Calculated properties

KBaRhO₃ (C2/m) by DFT (r2SCAN) -> effective electron mass in the b direction 6.9 mₑ, effective electron mass at 7° to the ab-plane normal 21 mₑ
lithium iron dioxide (LiFeO₂) (C2/m) by hybrid DFT (HSE06) -> calculated VBM–CBM gap 2.59 eV
Im-3m Li(100) on Cmcm ScSi(001) by r2SCAN+rVV10 -> work of separation per unit area 1.51 J m-2, d_min (film–substrate) 2.43 Å, contact potential difference -0.712 eV
Ag2AuSb4 (C2/m), +1% biaxial strain in the (001) plane by TM -> density of states within about 0.2 eV of the Fermi energy 0.501 states/eV per atom
hafnium(IV) telluride (HfTe₂) (P6₃mc) by r2SCAN+rVV10 -> electric field gradient Vzz at Hf -10.1 ×10²¹ V/m², asymmetry parameter of the electric field gradient at Hf 0.00, absolute value of eQV_zz/h at the hafnium nucleus 819 MHz, highest pure quadrupole resonance frequency of hafnium 176 MHz
SrZn₃Sb₃ (R-3) by hybrid DFT (HSE06) -> calculated VBM–CBM gap 0.00 eV
Föppl-structure dilithium peroxide, nitrogen substituting for oxygen by hybrid DFT (HSE06) -> (+/0) charge transition level above the VBM 1.02 eV, donor ionization energy (+/0) 3.42 eV, acceptor ionization energy (0/-) 3.24 eV, (0/-) charge transition level below the CBM 1.20 eV
HfTaTi2N2 (Pm) by PET-MAD-S 1.6 (machine-learned potential) -> bulk modulus K 201 GPa
CaNiMoO6 (P-1) by r2SCAN+U -> volume 12.5 Å3/atom
AgCuZnGeTe₄ (I-4) by r2SCAN+rVV10 -> bulk modulus K 53 GPa
AgZnGaTe₃ (Cm) by r2SCAN+rVV10 -> mean atoms-in-molecules (AIM) charge on Ag 0.13 e, mean atoms-in-molecules (AIM) charge on Zn 0.59 e, mean atoms-in-molecules (AIM) charge on Ga 0.72 e, mean atoms-in-molecules (AIM) charge on Te -0.48 e
Sr₂V₃O₉ (Cc) by r2SCAN+U -> modulus of rigidity 39.8 GPa, Young's modulus E 104 GPa, Poisson's ratio ν 0.31, calculated density 4.23 g cm⁻³, inverse volume compressibility 87.0 GPa, universal anisotropy factor AU 1.1
NiMnF₆ (R-3), start: r²SCAN by DFT (r2SCAN) -> r2SCAN mean-field band gap underlying one-shot GW 1.94 eV
La2Zn7Sn (P-4m2) by DFT (r2SCAN) -> calculated fundamental gap including spin–orbit effects 0.00 eV
La₂CoFeO₆ (Fm-3m) by r2SCAN+U -> slope of Eg versus pressure 10.9 meV/GPa, calculated band gap volume deformation potential -2.24 eV, calculated dE_g^dir/d ln V -2.26 eV, log-log slope of magnetic moment versus volume 0.08, inverse volume compressibility 205 GPa
BaAg2GeSe2S2 (C2) by r2SCAN+rVV10 and r2SCAN (remark: signs depend on the cell's orientation) -> piezoelectric constant e14 0.00 C/m2, piezoelectric constant e16 0.10 C/m2, piezoelectric constant e21 0.06 C/m2, piezoelectric constant e22 0.08 C/m2, piezoelectric constant e23 0.09 C/m2, piezoelectric constant e25 -0.15 C/m2